According to DFT-r2SCAN, Nb2CoGa3 (P63/mmc) has an energy above the convex hull of 0.0 meV per atom, a cohesive energy per atom of 4.74 eV/atom, a N(E_F) of 0.44 per eV per atom, a bare Sommerfeld coefficient of 6.24 mJ/(mol K²) and a theoretical density of 8.63 g cm⁻³.

According to DFT-r2SCAN, AcTiAsO2 (#63) has a C_V at 50 K of 26.5 J/(mol K), a C_V at 100 K of 60.5 J/(mol K), a C_V at 200 K of 95.0 J/(mol K), a C_V at 298 K of 108.5 J/(mol K), a C_V at 600 K of 120.0 J/(mol K) and a C_V at 1000 K of 123.0 J/(mol K).

According to r2SCAN+rVV10, SrCa2P2 (#164) has a C_V at 50 K of 32.0 J/(mol K), a C_V at 100 K of 74.5 J/(mol K), a C_V at 200 K of 107.0 J/(mol K), a C_V at 298 K of 116.0 J/(mol K), a C_V at 600 K of 122.5 J/(mol K) and a C_V at 1000 K of 124.0 J/(mol K).

At the PBEsol+DMFT level, LaY2Fe9 (R-3m) shows an electronic specific-heat coefficient γ of 250.3 mJ/(mol K²).

According to r2SCAN+rVV10, La5Sn2Bi2 (Cmce) has an energy above the convex hull of 0.0 meV per atom, a cohesive energy per atom of 4.76 eV/atom, a N(E_F) of 0.68 per eV per atom, a bare Sommerfeld coefficient of 14.40 mJ/(mol K²), a theoretical density of 7.36 g cm⁻³ and a formation energy per atom including spin-orbit coupling of -1.072 eV/atom.

According to r2SCAN+U, Rb2Co(H2P2O7)2·2H2O (P-1) has a C_V at 50 K of 105 J/(mol K), a C_V at 100 K of 205 J/(mol K), a C_V at 200 K of 335 J/(mol K), a C_V at 298 K of 428 J/(mol K), a C_V at 600 K of 586 J/(mol K) and a C_V at 1000 K of 670 J/(mol K).

According to DFT-r2SCAN, U2Al3C4 (#194) has an energy above the convex hull of 20 meV per atom, a cohesive energy per atom of 6.10 eV/atom, a N(E_F) of 0.74 per eV per atom, a bare Sommerfeld coefficient of 15.66 mJ/(mol K²), a theoretical density of 8.43 g cm⁻³ and a formation energy per atom including spin-orbit coupling of -0.326 eV/atom.

At the DFT-r2SCAN level, Nb6NiRu5 (C2/m) shows an energy above the convex hull of 67 meV per atom, a cohesive energy per atom of 6.46 eV/atom, a N(E_F) of 0.72 per eV per atom, a bare Sommerfeld coefficient of 20.5 mJ/(mol K²) and a theoretical density of 10.01 g cm⁻³.

At the DFT-r2SCAN level, Ag2TiSnS4 (#31) shows a phonon entropy S_ph(50 K) of 67.2 J/(mol K), a phonon entropy S_ph(100 K) of 139.2 J/(mol K), a phonon entropy S_ph(200 K) of 244.0 J/(mol K), a phonon entropy S_ph(298 K) of 315.2 J/(mol K), a phonon entropy S_ph(600 K) of 448.8 J/(mol K) and a phonon entropy S_ph(1000 K) of 549.6 J/(mol K).

At the DFT-r2SCAN level, Ti4WGe3 (#140) shows an energy above the convex hull of 27 meV per atom, a cohesive energy per atom of 5.41 eV/atom, a N(E_F) of 0.46 per eV per atom, a bare Sommerfeld coefficient of 8.56 mJ/(mol K²), a theoretical density of 7.84 g cm⁻³ and a formation energy per atom including spin-orbit coupling of -0.618 eV/atom.

At the r2SCAN+rVV10 level, Au2SnBi (#59) shows an energy above the convex hull of 0.0 meV per atom, a cohesive energy per atom of 3.48 eV/atom, a N(E_F) of 0.37 per eV per atom, a bare Sommerfeld coefficient of 3.44 mJ/(mol K²), a theoretical density of 12.53 g cm⁻³ and a formation energy per atom including spin-orbit coupling of -0.059 eV/atom.

According to DFT-r2SCAN, Pt7Cu (#225) has an energy above the convex hull of 0.0 meV per atom, a cohesive energy per atom of 5.54 eV/atom, a N(E_F) of 1.16 per eV per atom, a bare Sommerfeld coefficient of 21.92 mJ/(mol K²), a theoretical density of 19.96 g cm⁻³ and a formation energy per atom including spin-orbit coupling of -0.081 eV/atom. In the lab, it shows a density of 19.958 g/cm³ (kitagohaite, Ca7Ge type, calculated from X-ray cell).